* Mo₂Nb [P3̄m1]: PBE cell volume 49.39 Å³, number of atoms in the cell 3, volume per atom 16.46 Å³
* L12 AlCu₃ [Pm3̄m]: r²SCAN unit-cell volume 48.37 Å³, number of atoms in the cell 4
* Hf2VC [P63/mmc]: PBEsol unit cell volume 123.7 Å³, number of atoms in the cell 8, volume per atom 15.47 Å³
* In₂MgY₃ [Cmmm]: r2SCAN+rVV10 conventional cell volume (Z = 2) 316.1 Å³
* Ta₂SiP [P4mm]: PBEsol cell volume 60.76 Å³, number of atoms in the cell 4
* Ag [Fm3̄m]: PBEsol conventional cell volume (4 atoms) 66.48 Å³
* B5N3AsP [Amm2]: HSE06 conventional cell volume (Z = 2) 210.7 Å³, volume per atom 10.53 Å³
* Co₂ClF₃ [R3̄m]: r2SCAN+U+rVV10 conventional cell volume (hexagonal axes) 297.7 Å³, number of atoms in the cell 18, volume per atom 16.54 Å³
* In5Sn [R32]: PBE+SOC unit cell volume (hexagonal axes, 18 atoms) 499.0 Å³
* AgPd₅Y₂ [I4/mmm]: r²SCAN unit cell volume 279.0 Å³, number of formula units Z 2
* Fr2Ag3I2Br3 [C2/m]: r²SCAN conventional cell volume 745.7 Å³, number of formula units Z 2
* SnZnCs₂Cl₆ [Fm3̄m]: r²SCAN unit cell volume 1171 Å³, number of formula units Z 4, volume per atom 29.27 Å³
* Ga₂ZnCu₂Se₅ [Cm]: r2SCANh cell volume 439.3 Å³, number of formula units Z 2, volume per atom 21.96 Å³
* V2FeCu5 [P-4m2]: PBEsol cell volume (8 atoms) 93.46 Å³
* Ga₂Au₂La [I4/mmm]: r²SCAN volume of the conventional unit cell 208.9 Å³, number of formula units Z 2
* Ga₇InO₁₂ [P1̄]: r²SCAN volume of the unit cell 437.2 Å³, number of formula units Z 2, volume per atom 10.93 Å³
* BiFeCu [P4/nmm]: r²SCAN cell volume 105.3 Å³, number of atoms in the cell 6
* Zn₃HgSTe₃ [R3m]: PBEsol volume of the unit cell (hexagonal axes) 653.8 Å³, number of formula units Z 3
* CaTlAsI₆ [P312]: r2SCAN+rVV10 volume of the conventional unit cell 373.8 Å³, number of atoms in the cell 9
* W₂TiC₂ [Immm]: optB86b-vdW cell volume 117.3 Å³, number of formula units Z 2
* SnPb₃SSe₃ [Cm]: HSE06 unit cell volume (16 atoms) 455.0 Å³, volume per atom 28.44 Å³
* SbAs3Se6 [P-1]: vdW-DF-cx volume of the conventional unit cell 498.8 Å³, number of formula units Z 2
* LuNa₃Si₂O₇ [P6₃/m]: r²SCAN conventional cell volume (78 atoms) 1033 Å³
* Ir₇CoFe₄ [P3̄m1]: r²SCAN cell volume 160.7 Å³, number of formula units Z 1